Calculated properties

compound & space group & system & method & remark & result \\
\hline
rhombohedral Li$_8$O$_6$Pt & R$\bar{3}$, rhombohedral & holes in the valence band & r2SCAN with spin–orbit coupling & The holes are so heavy that they may hop rather than move in bands, which the calculation assumes & absolute Seebeck coefficient S(T = 900 K) at doping level N = 1e+18 cm⁻³ 833 μV K⁻¹; absolute Seebeck coefficient S(T = 900 K) at doping level N = 1e+19 cm⁻³ 634 μV K⁻¹; absolute Seebeck coefficient S(T = 900 K) at doping level N = 1e+20 cm⁻³ 436 μV K⁻¹; absolute Seebeck coefficient S(T = 900 K) at doping level N = 1e+21 cm⁻³ 233 μV K⁻¹ \\
double perovskite La$_2$LiO$_6$Sb & - & holes in the valence band & HSE06 with spin–orbit coupling & - & absolute Seebeck coefficient S(T = 900 K) at doping level N = 1e+18 cm⁻³ 849 μV K⁻¹; absolute Seebeck coefficient S(T = 900 K) at doping level N = 1e+19 cm⁻³ 651 μV K⁻¹; absolute Seebeck coefficient S(T = 900 K) at doping level N = 1e+20 cm⁻³ 452 μV K⁻¹; absolute Seebeck coefficient S(T = 900 K) at doping level N = 1e+21 cm⁻³ 255 μV K⁻¹ \\
CaAu2F8 & I422 & holes & r2SCAN with spin–orbit coupling & - & absolute Seebeck coefficient S(T = 900 K) at doping level N = 1e+18 cm⁻³ 868 μV K⁻¹; absolute Seebeck coefficient S(T = 900 K) at doping level N = 1e+19 cm⁻³ 670 μV K⁻¹; absolute Seebeck coefficient S(T = 900 K) at doping level N = 1e+20 cm⁻³ 471 μV K⁻¹; absolute Seebeck coefficient S(T = 900 K) at doping level N = 1e+21 cm⁻³ 272 μV K⁻¹ \\
Ba(ClO4)2·3H2O & P63/m & holes & r2SCAN with spin–orbit coupling & The holes are so heavy that they may hop rather than move in bands, which the calculation assumes & absolute Seebeck coefficient S(T = 900 K) at doping level N = 1e+18 cm⁻³ 856 μV K⁻¹; absolute Seebeck coefficient S(T = 900 K) at doping level N = 1e+19 cm⁻³ 658 μV K⁻¹; absolute Seebeck coefficient S(T = 900 K) at doping level N = 1e+20 cm⁻³ 459 μV K⁻¹; absolute Seebeck coefficient S(T = 900 K) at doping level N = 1e+21 cm⁻³ 260 μV K⁻¹ \\
tetragonal ordered SrTe$_{0.8}$S$_{0.2}$ & I4/mmm, tetragonal & holes in the valence band & r2SCAN with spin–orbit coupling & - & absolute Seebeck coefficient S(T = 900 K) at doping level N = 1e+18 cm⁻³ 588 μV K⁻¹; absolute Seebeck coefficient S(T = 900 K) at doping level N = 1e+19 cm⁻³ 391 μV K⁻¹; absolute Seebeck coefficient S(T = 900 K) at doping level N = 1e+20 cm⁻³ 208 μV K⁻¹; absolute Seebeck coefficient S(T = 900 K) at doping level N = 1e+21 cm⁻³ 81 μV K⁻¹ \\
CeHf3O8 & P-1 & electrons & r2SCAN with spin–orbit coupling & The electrons are so heavy that they may hop rather than move in bands, which the calculation assumes & absolute Seebeck coefficient S(T = 900 K) at doping level N = 1e+18 cm⁻³ -887 μV K⁻¹; absolute Seebeck coefficient S(T = 900 K) at doping level N = 1e+19 cm⁻³ -689 μV K⁻¹; absolute Seebeck coefficient S(T = 900 K) at doping level N = 1e+20 cm⁻³ -491 μV K⁻¹; absolute Seebeck coefficient S(T = 900 K) at doping level N = 1e+21 cm⁻³ -292 μV K⁻¹ \\
monoclinic BaCuF$_6$Ga & C2, monoclinic & holes in the valence band & r2SCAN with spin–orbit coupling & The holes are so heavy that they may hop rather than move in bands, which the calculation assumes & absolute Seebeck coefficient S(T = 900 K) at doping level N = 1e+18 cm⁻³ 812 μV K⁻¹; absolute Seebeck coefficient S(T = 900 K) at doping level N = 1e+19 cm⁻³ 620 μV K⁻¹; absolute Seebeck coefficient S(T = 900 K) at doping level N = 1e+20 cm⁻³ 421 μV K⁻¹; absolute Seebeck coefficient S(T = 900 K) at doping level N = 1e+21 cm⁻³ 217 μV K⁻¹ \\
tetragonal SeSiZr & P4/nmm, tetragonal & holes in the valence band & HSE06 with spin–orbit coupling & - & absolute Seebeck coefficient S(T = 900 K) at doping level N = 1e+18 cm⁻³ 15 μV K⁻¹; absolute Seebeck coefficient S(T = 900 K) at doping level N = 1e+19 cm⁻³ 17 μV K⁻¹; absolute Seebeck coefficient S(T = 900 K) at doping level N = 1e+20 cm⁻³ 29 μV K⁻¹; absolute Seebeck coefficient S(T = 900 K) at doping level N = 1e+21 cm⁻³ 65 μV K⁻¹ \\
Sn5TeS4 & C2/m & holes & r2SCAN with spin–orbit coupling & The undoped crystal's own electrons and holes change the coefficient by 10 μV/K or more up to 10¹⁹ per cm³ at 300 K, up to 10¹⁹ at 600 K and up to 10²⁰ at 900 K, and the second set's often at heavier doping and lower temperature too. Those values hang on the gap, and on giving electrons and holes the same relaxation time. r2SCAN can close a real gap. HSE06 gives these bands no gap & absolute Seebeck coefficient S(T = 900 K) at doping level N = 1e+19 cm⁻³ 35 μV K⁻¹; absolute Seebeck coefficient S(T = 900 K) at doping level N = 1e+20 cm⁻³ 129 μV K⁻¹ \\
trigonal Bi$_4$SnTe$_7$ & P$\bar{3}$m1, trigonal & holes in the valence band & HSE06 with spin–orbit coupling & - & absolute Seebeck coefficient S(T = 900 K) at doping level N = 1e+20 cm⁻³ 82 μV K⁻¹; absolute Seebeck coefficient S(T = 900 K) at doping level N = 1e+21 cm⁻³ 72 μV K⁻¹ \\
hexagonal Ga$_4$LiY & P$\bar{6}$m2, hexagonal & holes in the valence band & r2SCAN with spin–orbit coupling & The undoped crystal's own electrons and holes change the coefficient by 10 μV/K or more up to 10²⁰ per cm³ at 300 K, up to 10²⁰ at 600 K and up to 10²⁰ at 900 K, and the second set's often at heavier doping and lower temperature too. Those values, of which some even have their sign reversed, hang on the overlap, and on giving electrons and holes the same relaxation time. r2SCAN can close a real gap. HSE06 gives these bands no gap & absolute Seebeck coefficient S(T = 900 K) at doping level N = 1e+18 cm⁻³ -34 μV K⁻¹; absolute Seebeck coefficient S(T = 900 K) at doping level N = 1e+19 cm⁻³ -33 μV K⁻¹; absolute Seebeck coefficient S(T = 900 K) at doping level N = 1e+20 cm⁻³ -25 μV K⁻¹; absolute Seebeck coefficient S(T = 900 K) at doping level N = 1e+21 cm⁻³ 41 μV K⁻¹ \\
orthorhombic BaO$_6$Te$_2$ & Cmcm, orthorhombic & electrons as charge carriers & r2SCAN with spin–orbit coupling & - & absolute Seebeck coefficient S(T = 900 K) at doping level N = 1e+18 cm⁻³ -661 μV K⁻¹; absolute Seebeck coefficient S(T = 900 K) at doping level N = 1e+19 cm⁻³ -463 μV K⁻¹; absolute Seebeck coefficient S(T = 900 K) at doping level N = 1e+20 cm⁻³ -268 μV K⁻¹; absolute Seebeck coefficient S(T = 900 K) at doping level N = 1e+21 cm⁻³ -98 μV K⁻¹ \\